We ran DFT (LDA) on molybdenum phosphide in P-6m2, hexagonal and found that its cell volume is 27.83 Å³ and its number of formula units Z is 1.
We ran DFT (r2SCAN) on Ge11Si5O32 in Cmmm, orthorhombic and found that its cell volume is 848.6 Å³ and its number of formula units Z is 2.
When uzonite (tetraarsenic pentasulfide) is calculated with r2SCAN+rVV10, the cell volume (18 atoms) is 454.5 Å³.
When Sr4Rh3C5 in C2/m, monoclinic is calculated with DFT (r2SCAN), the cell volume is 456.7 Å³ and the number of formula units Z is 2.
When Y2ScHf3Ir6 in Immm, orthorhombic is calculated with hybrid DFT (HSE06), the cell volume is 430.6 Å³, the number of formula units Z is 2 and the volume per atom is 17.94 Å³.
We ran SevenNet-0+D3(BJ) (machine-learned potential) on Hf2TiS4Se2 in Cm, monoclinic and found that its cell volume is 380.2 Å³, its number of formula units Z is 2 and its volume per atom is 21.12 Å³.
We ran DFT-PBEsol on LaAsO4 in I41/a and found that its cell volume is 316.1 Å³ and its number of formula units Z is 4.
We ran DFT (r2SCAN) on MgGaAlO4 in Imma, orthorhombic and found that its cell volume (28 atoms) is 269.9 Å³.
When zinc-blende boron phosphide in F-43m, cubic is calculated with DFT-PBEsol, the cell volume (Z = 4) is 92.42 Å³.
When K2Ir2TeSe3 in Cm is calculated with DFT-PBEsol, the cell volume is 380.8 Å³ and the number of formula units Z is 2.
We ran vdW-DF3-opt2 on Sr2ZrN2 in R-3m and found that its cell volume (hexagonal axes) is 289.1 Å³ and its number of formula units Z is 3.
We ran DFT (r2SCAN) on WRuCoPd in Pmmm, orthorhombic and found that its cell volume (Z = 1) is 54.53 Å³.
We ran DFT (r2SCAN) on Ba2Pb6Se5S3 in I4/mmm, tetragonal and found that its cell volume is 969.9 Å³ and its number of formula units Z is 2.
When ZnY2GeN4 in Fmm2, orthorhombic is calculated with DFT (r2SCAN), the cell volume is 472.2 Å³ and the number of formula units Z is 4.
When V2Fe in P-3m1, trigonal is calculated with DFT-PBEsol, the cell volume (Z = 2) is 70.20 Å³.
When NiSn2 in Pnnm, orthorhombic is calculated with AM05, the cell volume (6 atoms) is 122.2 Å³.
We ran DFT-PBE on ZrTi3O8 in C2/m and found that its cell volume is 270.2 Å³ and its number of atoms in the cell is 24.
We ran DFT-PBE on HfTiN2 in P4/mmm, tetragonal and found that its cell volume is 43.06 Å³ and its number of atoms in the cell is 4.
We ran DFT-PBEsol on TaSbSe5 in I4mm, tetragonal and found that its cell volume (Z = 2) is 625.8 Å³ and its volume per atom is 44.70 Å³.
When Sc2ZrAl6 in P6/mmm, hexagonal is calculated with DFT-PBEsol, the cell volume is 160.5 Å³, the number of formula units Z is 1 and the volume per atom is 17.84 Å³.
When AgPb2AuI6 in Pm is calculated with r2SCAN+rVV10, the cell volume is 376.3 Å³ and the number of atoms in the cell is 10.
We ran DFT (r2SCAN) on La4RhCu in P21/m and found that its cell volume is 358.1 Å³ and its number of atoms in the cell is 12.
When Sr2SnPbO6 in P4/mmm, tetragonal is calculated with SevenNet-l3i5 (machine-learned potential), the cell volume (10 atoms) is 148.7 Å³ and the volume per atom is 14.87 Å³.
We ran DFT (r2SCAN) on La2GaAl2Ge in P-6m2, hexagonal and found that its cell volume is 144.8 Å³ and its number of atoms in the cell is 6.
When MgPdV2O6 in P-1, triclinic is calculated with r2SCAN+U, the cell volume is 114.0 Å³, the number of formula units Z is 1 and the volume per atom is 11.40 Å³.
When PtAu5 in Cmmm, orthorhombic is calculated with DFT (r2SCAN), the cell volume is 205.3 Å³, the number of formula units Z is 2 and the volume per atom is 17.11 Å³.
When CsRbTc2I6 in Fm-3m is calculated with r2SCAN+rVV10, the cell volume is 1591 Å³ and the number of formula units Z is 4.
We ran GAM on Sc2AsSb in R-3m, rhombohedral and found that its cell volume (hexagonal axes, 12 atoms) is 278.6 Å³ and its volume per atom is 23.22 Å³.
We ran DFT (r2SCAN) on Na2SiSeO6 in R3, rhombohedral and found that its cell volume (hexagonal axes) is 315.3 Å³, its number of formula units Z is 3 and its volume per atom is 10.51 Å³.
When Pb8C6SnGe in F-43m, cubic is calculated with MACE-MPA-0 (machine-learned potential), the cell volume is 1466 Å³ and the number of formula units Z is 4.
We ran r2SCAN+rVV10 on La2Pt2H in Amm2, orthorhombic and found that its cell volume is 202.5 Å³, its number of formula units Z is 2 and its volume per atom is 20.25 Å³.
When MgAl8 in I4/mmm, tetragonal is calculated with N12, the cell volume (Z = 2) is 297.6 Å³.